{"formula": "Pt3K2CsP2", "sg": "R-3m, no. 166", "xc": "r2SCAN+rVV10", "mean atoms-in-molecules (AIM) charge on Cs [e]": 0.72, "mean atoms-in-molecules (AIM) charge on K [e]": 0.76, "mean atoms-in-molecules (AIM) charge on Pt [e]": -0.39, "mean atoms-in-molecules (AIM) charge on P [e]": -0.54}
{"formula": "lead zirconate titanate 50/50 (Pb2ZrTiO6)", "sg": "R3m, no. 160", "case": "gold replacing lead (Au_{Pb}) (site 2 of 2), 1 out of 8", "xc": "r2SCAN+rVV10", "net spin magnetisation per cell [μB]": 1, "largest on-site spin moment [μB]": 0.381}
{"formula": "BaSrNi2Rh4In8", "sg": "P2/m", "xc": "r2SCAN", "crystal density [g cm⁻³]": 7.976, "mean nearest-neighbour distance [angstrom]": 2.808, "lattice constant a [angstrom]": 7.794, "unit-cell parameter b [angstrom]": 4.450, "unit cell dimension c [angstrom]": 10.40, "conventional-cell β [°]": 105.1}
{"formula": "ZnMgSi2O6", "sg": "C2/c, no. 15", "case": "for T = 600 K", "xc": "r2SCAN", "lattice thermal conductivity (κl) along [100] [W/mK]": 2.8, "lattice thermal conductivity along the b axis [W/mK]": 2.8, "c-axis phonon thermal conductivity kph [W/mK]": 5.3}
{"formula": "Ta2Ca2O6F", "sg": "Fd-3m, no. 227", "case": "(1 1 1)-oriented surface, top layer 3 O, then CaTa3", "xc": "r2SCAN", "WF [eV]": 2.68}
{"formula": "LaB2C2", "sg": "P4/mbm", "case": "(001) surface, ending in La over B2C2 and, on the other side, ending in B2C2 over La", "xc": "r2SCAN", "averaged surface energy E_surf [J/m2]": 1.79, "mean direction-averaged surface stress (tensile positive) [N/m]": 1.2}
{"formula": "silver zinc diphosphate (Ag2ZnP2O7)", "sg": "P4_2/mnm, no. 136", "xc": "r2SCAN", "remark": "has imaginary modes; without LO-TO splitting", "maximum zone-center phonon frequency (no LO-TO splitting) [cm⁻¹]": 1209}
{"formula": "Ga3In4Sb7", "sg": "Imm2, no. 44", "case": "titanium replacing indium (Ti_{In}) (site 1 of 4), 1 out of 8", "xc": "PBEsol", "remark": "doubtful: the moment doesn't fit the electron count, so bands are partly filled on this k-mesh", "net spin magnetisation per cell [μB]": 0.557, "largest on-site spin moment [μB]": 0.484}
{"formula": "orthorhombic zinc metasilicate pyroxene", "xc": "r2SCAN", "mean atoms-in-molecules (AIM) charge on Zn [e]": 1.39, "mean atoms-in-molecules (AIM) charge on Si [e]": 3.33, "mean atoms-in-molecules (AIM) charge on O [e]": -1.58}
{"formula": "orthorhombic KO(110) with a cubic BAs(110) overlayer", "xc": "r2SCAN+rVV10", "W_sep [J/m2]": 0.46, "closest atomic contact across the interface [angstrom]": 3.03, "interface dipole (ID) [eV]": 2.03}
{"formula": "Cu2NaKTe2", "sg": "P-3m1, no. 164", "xc": "optB88-vdW", "average electron effective mass [m0]": 0.11}
{"formula": "Y6PN2S2", "sg": "C2/m, no. 12", "xc": "r2SCAN", "S 3p orbital occupancy per atom": 4.6, "band center ε_3p − EF of occupied S states [eV]": -5.12}
{"formula": "ZrNb2Mn9", "sg": "R-3m", "xc": "r2SCAN", "ρλ along the worst axis [×10⁻¹⁶ Ω m²]": 53.1}
{"formula": "AlInAsSb", "sg": "P-4m2, no. 115", "case": "neutral arsenic-site vacancy (V_{As}), supercell of 32 atoms", "xc": "r2SCAN", "average outward displacement of the defect's nearest neighbors [angstrom]": -0.333, "largest displacement of a host atom [angstrom]": 0.802}
{"formula": "C15H14N4O4", "sg": "P-1, no. 2", "xc": "r2SCAN+rVV10 shifted to the HSE06 gap", "static index of refraction (electronic only)": 1.92, "ε_inf": 3.68, "optical constant n at 589 nm": 2.09, "zero-frequency electronic birefringence Δn(0)": 0.575, "optical anisotropy Δn (589 nm)": 0.822, "E_onset (direct absorption, α = 1/μm) [eV]": 2.61}
{"formula": "C12H11ClN4O2", "sg": "P-1, no. 2", "xc": "r2SCAN+rVV10", "shortest C–H distance [angstrom]": 1.08, "shortest C–O distance [angstrom]": 1.21, "shortest C–N distance [angstrom]": 1.29, "nearest-neighbour N–N distance [angstrom]": 1.36, "nearest-neighbour C–C distance [angstrom]": 1.38, "shortest C–Cl distance [angstrom]": 1.74}